First-principles data

## MnMo3C2 (Pc, No. 7), (1 0 -1)-oriented surface
DFT-r2SCAN results
surface energy per unit area: 2.61 J/m^2

## Cs3MnO3 (P-1), (011) surface, ending in Cs over Cs and Cs
r2SCAN+U results
remark: The ionisation energy lies outside the usual range, so it may be wrong
surface energy per unit area: 0.13 J/m^2

## Pt2Pd4La (I4/mmm, No. 139), (1 0 1)-oriented surface, terminated by half a plane of La, with Pt beneath
DFT-r2SCAN results
surface energy per unit area: 1.56 J/m^2

## NbW4Mo (Amm2), (010) surface, 7.9 Å film
DFT-r2SCAN results
surface energy per unit area: 3.88 J/m^2

## L12 Ir3Hf, (2 1 1)-oriented surface
DFT-r2SCAN results
surface energy per unit area: 3.05 J/m^2

## Zn3Cu2Ce (P6/mmm, No. 191), (10-11)-oriented surface, terminated by half a plane of Zn, with Cu beneath
DFT-r2SCAN results
surface energy per unit area: 1.38 J/m^2

## TlLa3C (Pm-3m, No. 221), (1 1 1)-oriented surface, terminated by half a plane of C, with La3Tl beneath
DFT-r2SCAN results
surface energy per unit area: 0.94 J/m^2

## BaAs2 (Pc, No. 7), (0 0 1)-oriented surface
r2SCAN+rVV10 results
remark: may be polar
surface energy per unit area: 0.65 J/m^2

## La2NBi (P4/nmm, No. 129), (1 0 0)-oriented surface, 9.5 Å film
PET-OMat-S (machine-learned potential) results
surface energy per unit area: 0.66 J/m^2

## MgGaAl (I41/amd), (118) surface
DFT-r2SCAN results
surface energy per unit area: 0.64 J/m^2

## YTe2 (P4/nmm, No. 129), (0 0 1)-oriented surface, terminated by half a plane of Te, with Y beneath
r2SCAN+rVV10 results
surface energy per unit area: 0.50 J/m^2

## Mg7SiN6 (Ibam, No. 72), (1 1 2)-oriented surface
DFT-r2SCAN results
remark: may be polar
surface energy per unit area: 1.79 J/m^2

## Al8B4C3 (R-3c), (11-23) surface
DFT-r2SCAN results
remark: may be polar
surface energy per unit area: 1.74 J/m^2

## ZrLiGe (P4/nmm, No. 129), (1 1 1)-oriented surface
DFT-r2SCAN results
surface energy per unit area: 1.15 J/m^2

## Sn2Sc6Si (P-62m, No. 189), (10-10)-oriented surface, 19.9 Å film
SOGGA results
remark: doubtful: it includes the strain energy of another functional's geometry
surface energy per unit area: 1.47 J/m^2

## RhSc3O6 (R3, No. 146), (0001)-oriented surface
r2SCAN+rVV10 results
surface energy per unit area: 1.92 J/m^2